Computed values

| Compound | Symmetry | Case | Functional | Result | experiment |
|---|---|---|---|---|---|
| lithium orthoplumbate (Li4PbO4) | #15 | - | r2SCAN | ρ 5.37 g cm⁻³; energy of cohesion 3.94 eV per atom | Li4PbO4 (orthorhombic, Cmcm): density 4.98 g/cm³ |
| NaCuF4 | #140 | - | r2SCAN | ρ 3.75 g cm⁻³; energy above the convex hull of competing phases 21 meV atom⁻¹; energy of cohesion 3.54 eV per atom | - |
| Sr2PdH5 | #107 | - | r2SCAN | ρ 4.60 g cm⁻³; energy above the convex hull of competing phases 81 meV atom⁻¹; energy of cohesion 2.95 eV per atom; DOS(E_F) 0.24 per eV per atom | - |
| Sillén-type BaBiO2Br | - | - | r²SCAN+rVV10 | ρ 6.71 g cm⁻³; energy above the convex hull of competing phases -76 meV atom⁻¹; energy of cohesion 4.58 eV per atom | - |
| RhSi | P21/c | - | r2SCAN | ρ 8.24 g cm⁻³; energy above the convex hull of competing phases 25 meV atom⁻¹; DOS(E_F) 0.07 per eV per atom | RhSi (cubic, P213): density 8.513 g/cm³ |
| AlHSe | #24 | - | r²SCAN+rVV10 | ρ 2.93 g cm⁻³; energy above the convex hull of competing phases 132 meV atom⁻¹; energy of cohesion 3.38 eV per atom | - |
| Zr9Ni2P4 | #127 | - | r2SCAN | ρ 6.59 g cm⁻³; energy above the convex hull of competing phases -4 meV atom⁻¹; energy of cohesion 6.01 eV per atom; DOS(E_F) 0.95 per eV per atom | - |
| MgCoO3 | #2 | - | r²SCAN+U | ρ 4.65 g cm⁻³; energy above the convex hull of competing phases 97 meV atom⁻¹ | - |
| ScCrO4 | #88 | - | r2SCAN | ρ 4.31 g cm⁻³; energy of cohesion 5.83 eV per atom; DOS(E_F) 0.09 per eV per atom | - |
| silver orthoborate-II | #167 | - | r2SCAN | ρ 6.31 g cm⁻³; energy above the convex hull of competing phases 6 meV atom⁻¹; energy of cohesion 4.35 eV per atom | - |
| NaVO2 | #166 | - | r²SCAN+U | ρ 4.21 g cm⁻³ | - |
| VMoAl6 | P4/mmm | no spin | r2SCAN | ρ 4.37 g cm⁻³; energy of cohesion 4.30 eV per atom; DOS(E_F) 0.41 per eV per atom | - |